DFT results

[DFT-r2SCAN] potassium hydrogen selenite (P1̄, triclinic): first-order pressure coefficient of the electronic gap = 5.1 meV/GPa, calculated band gap volume deformation potential = -0.12 eV, calculated hydrostatic deformation potential of the lowest direct gap (dE/d ln V) = -0.63 eV, bulk modulus under hydrostatic loading = 23.8 GPa
[r2SCAN+rVV10] ZnN₂O₂F₄ (C2/m, monoclinic): bulk modulus B0 = 51 GPa
[DFT-r2SCAN] lithium hexafluororhodate(IV) (P4₂/mnm, tetragonal): hole eff. mass (ab plane) = 5.1 mₑ
[r2SCAN+rVV10] amorphous Si53B47 oxynitride with 35% N (remark: a learned potential made the glass): density = 2.374 g/cc, Young's modulus of elasticity = 98.220 GPa, average number of nearest neighbors per cation = 3.506, average distance between bonded atoms = 1.566 Å, ΔEf = -2.070 eV/atom
[DFT-r2SCAN] Sr₂NbN₃ (Cmc2₁, orthorhombic): formation energy = -1.29 eV/atom
[r2SCAN with spin–orbit coupling] Mg3[BPO4(OH)3]2·6H2O (P-1), electrons: thermoelectric power at 300 K and a carrier density of 1e+18 cm⁻³ = -409 uV/K, thermoelectric power at 300 K and a carrier density of 1e+19 cm⁻³ = -218 uV/K, thermoelectric power at 300 K and a carrier density of 1e+20 cm⁻³ = -72 uV/K
[DFT-r2SCAN] LiCa₂PuO₆ (P2₁/c, monoclinic): NN Pu–O separation = 1.98 Å, NN Li–O separation = 2.14 Å, NN Ca–O separation = 2.33 Å
[DFT-r2SCAN] Sc(H2PO4)3 (R3c): Fröhlich electron-phonon coupling parameter for holes = 9.16, average ħω_LO = 73 meV
[DFT-r2SCAN] La₃ZrN₄ (Cmmm, orthorhombic): hyperbolic window width = 0.00 eV, average interband dielectric loss factor ε″ over the 800–2500 nm band = 1.5
[DFT-PBEsol] TiPd₃ (I4/mmm, tetragonal): bulk modulus B0 = 203 GPa
[DFT-r2SCAN] BaZrGe₃O₉ (P6̄c2, hexagonal): E_above_hull = 12 meV/atom, cohesive energy of the solid = 5.69 eV/atom, density = 4.47 g/cc
[DFT-r2SCAN] cadmium orthosilicate (Fddd, orthorhombic): static relative permittivity = 10.8
[r2SCAN+rVV10] lead hexachloroplatinate (R3̄m, rhombohedral): splitting of the top two valence bands = 0.10 eV
[PET-OMAD-S (machine-learned potential)] CsScSe₂ (R3̄m, rhombohedral): lowest zone-centre optic mode frequency (negative when imaginary) = 63.69 cm-1, average κL at 300 K = 2.432 W m⁻¹ K⁻¹, lattice thermal conductivity κ⊥ (normal to c) at 300 K = 2.692 W m⁻¹ K⁻¹, c-axis component of the lattice thermal conductivity tensor at 300 K = 1.913 W m⁻¹ K⁻¹, lattice thermal conductivity (κxx + κyy + κzz)/3 at 300 K with one isotope per element = 2.446 W m⁻¹ K⁻¹
[DFT-HSE06] NaBeSb (P6₃/mmc, hexagonal), Be 1s core electrons: EB referred to the valence-band maximum (VBM) = 112.06 eV
[DFT-r2SCAN] TiVB (Cmcm, orthorhombic): net spin moment = 0.00 Bohr magnetons per atom
[DFT-HSE06] Mg₂ZnO₃ (P3̄m1, trigonal): calculated lowest direct band-gap energy E_dir = 4.960 eV
[an optimally tuned hybrid with spin-orbit coupling] chalcopyrite copper gallium sulfide, at the r2SCAN geometry: calculated direct band gap = 2.34 eV [experiment: band gap = 2.33 eV]
[DFT-r2SCAN] Ba3Y(BO3)3 (R-3): specific heat at constant volume at 298 K = 0.410 J/(g K)
[DFT-HSE06] PdSbO₄ (P2/c, monoclinic): largest absolute integrated magnetization in any Pd atomic sphere = 0.60 μ_B
[DFT-r2SCAN] CdTlGaSe₂Te₂ (C2, monoclinic), in the CdInGaSe₂Te₂ lattice: lowest zone-centre optic mode frequency (negative when imaginary) = 42.38 cm-1
[r2SCAN shifted to the HSE06 gap] InB₃O₆ (Ibam, orthorhombic): photon energy at which the direct absorption coefficient reaches 1 μm⁻¹ = 5.18 eV, calculated excess of the optical onset over the energy gap = 0.89 eV, photon energy at which the direct absorption coefficient reaches 10 μm⁻¹ = 6.04 eV, α_dir(589 nm) = 0.00 per μm, ideal solar cell efficiency for a 0.5 μm thick absorber with direct absorption only = 0.0 %
[DFT-HSE06] RbK2IrH6 (Fm-3m): calculated direct band gap = 4.72 eV, bandgap calculated with spin–orbit coupling (SOC) = 4.35 eV, calculated direct band gap with SOC = 4.37 eV
[DFT-HSE06] Ir₃Ge₂ (P3̄m1, trigonal) (remark: doubtful: it includes the strain energy of another functional's geometry): formation energy = -0.33 eV/atom